Simulation summary

- orthorhombic In₅P₄Sb in Imm2: PET-OMAD-S (machine-learned potential) cell volume V 539.7 Å³, number of formula units Z 2, volume per atom 26.98 Å³
- trigonal Cm₂GeCl₂ in P3̄m1: r2SCAN+rVV10 volume of the unit cell 137.3 Å³, number of atoms in the cell 5
- tetragonal yttrium nickel palladium germanide (Y₂NiPd₃Ge₄) in P4̄m2: r2SCAN meta-GGA conventional cell volume (Z = 1) 177.9 Å³
- orthorhombic Sn₂S₃Te in Pmc2₁: rVV10 volume of the conventional unit cell (12 atoms) 317.9 Å³